| formula | space group | method | result | measured |
|---|---|---|---|---|
| La<sub>3</sub>IrIn<sub>3</sub>Sn<sub>2</sub> | P-62m | r2SCAN | energy above hull 0.0 meV/atom; cohesive energy 4.44 eV/atom; states at Fermi level 0.26 per eV per atom; unenhanced Sommerfeld coefficient 5.58 mJ/(mol K²); density 8.19 g/cm³; formation energy with spin-orbit coupling -0.814 eV/atom | - |
| La<sub>2</sub>YCu<sub>2</sub>Al<sub>7</sub> | R-3m | r2SCAN | energy above hull 35 meV/atom; cohesive energy 4.24 eV/atom; states at Fermi level 0.39 per eV per atom; unenhanced Sommerfeld coefficient 10.9 mJ/(mol K²); density 4.86 g/cm³ | - |
| Sc<sub>6</sub>Si<sub>2</sub>C | Fm-3m | r2SCAN | energy above hull 107 meV/atom; cohesive energy 5.13 eV/atom; states at Fermi level 0.86 per eV per atom; unenhanced Sommerfeld coefficient 18.27 mJ/(mol K²); density 3.34 g/cm³ | - |
| IrCu2 | P-3m1 | r2SCAN | energy above hull 56 meV/atom; cohesive energy 4.92 eV/atom; states at Fermi level 0.65 per eV per atom; unenhanced Sommerfeld coefficient 4.62 mJ/(mol K²); density 13.97 g/cm³; formation energy with spin-orbit coupling 0.044 eV/atom | - |
| YRh<sub>5</sub>Sb<sub>2</sub> | Immm | r2SCAN | energy above hull 88 meV/atom; cohesive energy 5.05 eV/atom; states at Fermi level 0.66 per eV per atom; unenhanced Sommerfeld coefficient 12.40 mJ/(mol K²); density 9.74 g/cm³; formation energy with spin-orbit coupling -0.493 eV/atom | - |
| Mg<sub>8</sub>Pd<sub>2</sub>Sn | C2/m | r2SCAN | energy above hull 78 meV/atom; cohesive energy 2.58 eV/atom; states at Fermi level 0.32 per eV per atom; unenhanced Sommerfeld coefficient 8.2 mJ/(mol K²); density 3.73 g/cm³; formation energy with spin-orbit coupling -0.295 eV/atom | - |
| YPd<sub>7</sub>Bi<sub>2</sub> | I4/mmm | r2SCAN | energy above hull 52 meV/atom; cohesive energy 4.20 eV/atom; states at Fermi level 0.27 per eV per atom; unenhanced Sommerfeld coefficient 6.4 mJ/(mol K²); density 10.74 g/cm³; formation energy with spin-orbit coupling -0.428 eV/atom | - |
| Zr<sub>2</sub>Pt<sub>3</sub> | Cmcm | r2SCAN | energy above hull 38 meV/atom; cohesive energy 6.83 eV/atom; states at Fermi level 0.47 per eV per atom; unenhanced Sommerfeld coefficient 5.60 mJ/(mol K²); density 14.18 g/cm³; formation energy with spin-orbit coupling -1.114 eV/atom | - |
| Ba<sub>4</sub>MgZn<sub>3</sub> | P4/mmm | r2SCAN | energy above hull 52 meV/atom; cohesive energy 1.90 eV/atom; states at Fermi level 0.71 per eV per atom; unenhanced Sommerfeld coefficient 13.44 mJ/(mol K²); density 4.46 g/cm³ | - |
| La<sub>2</sub>IrPtZn<sub>4</sub> | Amm2 | r2SCAN | energy above hull 15 meV/atom; cohesive energy 3.98 eV/atom; states at Fermi level 0.45 per eV per atom; unenhanced Sommerfeld coefficient 8.40 mJ/(mol K²); density 9.61 g/cm³; formation energy with spin-orbit coupling -0.649 eV/atom | - |
| CaPdPtIn | F-43m | r2SCAN | energy above hull 116 meV/atom; cohesive energy 4.30 eV/atom; states at Fermi level 0.44 per eV per atom; unenhanced Sommerfeld coefficient 4.12 mJ/(mol K²); density 10.01 g/cm³; formation energy with spin-orbit coupling -0.707 eV/atom | - |
| Nb<sub>3</sub>Te<sub>4</sub> | C2/m | r2SCAN | energy above hull 56 meV/atom; cohesive energy 4.56 eV/atom; states at Fermi level 0.16 per eV per atom; unenhanced Sommerfeld coefficient 2.73 mJ/(mol K²); density 7.52 g/cm³; formation energy with spin-orbit coupling -0.495 eV/atom | Nb3Te4 (P63/m): Sommerfeld coefficient = 18.69 mJ/(mol K²) |